Q: What does r2SCAN give for W5NiIr6 (Immm)?
A: The formation enthalpy is -0.2 eV per atom.

Task: estimate the optB88-vdW result for Cs5AuO2Se (P4/mmm, no. 123).
Answer: softest optical mode frequency at q = 0 (negative if unstable) -109.5 cm-1

Task: estimate the r2SCAN+rVV10 result for Sr2RhIrSi2 (P-4m2).
Answer: Im ε_inter at ħω = 0.5 eV 11, Im ε_inter at ħω = 0.75 eV 18, Im ε_inter at ħω = 1 eV 24, Im ε_inter at ħω = 1.25 eV 15, Im ε_inter at ħω = 1.5 eV 15 and Im ε_inter at ħω = 2 eV 9.9

Task: estimate the r2SCAN result for NiRh4ZnIn2 (P4/mmm).
Answer: average Bader volume per Ni atom 11.4 Å³, average Bader volume per Rh atom 16.9 Å³, average Bader volume per Zn atom 11.2 Å³ and average Bader volume per In atom 13.8 Å³

Task: estimate the r2SCAN result for Rh4SnAs3 (Pm, no. 6).
Answer: Im ε_inter at ħω = 0.5 eV 29, Im ε_inter at ħω = 0.75 eV 22, Im ε_inter at ħω = 1 eV 24, Im ε_inter at ħω = 1.25 eV 24, Im ε_inter at ħω = 1.5 eV 21 and Im ε_inter at ħω = 2 eV 22

Task: estimate the HSE06 + spin-orbit coupling result for CB electrons in BaYS2F (P4/mmm, no. 123).
Answer: Seebeck coefficient S at T = 300 K and doping concentration 1e+18 cm⁻³ -402 μV/K, Seebeck coefficient S at T = 300 K and doping concentration 1e+19 cm⁻³ -212 μV/K and Seebeck coefficient S at T = 300 K and doping concentration 1e+20 cm⁻³ -68 μV/K

Task: estimate the r2SCAN+rVV10 result for bcc Ra(100) deposited on tetragonal AlGaAs2(001) [zincblende (100)] (remark: this method failed a lab check: work of separation).
Answer: W_sep 1.44 J/m²

Task: estimate the r2SCAN+rVV10 result for KDy2Cl7 (P21/c, no. 14).
Answer: average Bader volume per K atom 21.9 Å³, average Bader volume per Dy atom 15.0 Å³ and average Bader volume per Cl atom 30.5 Å³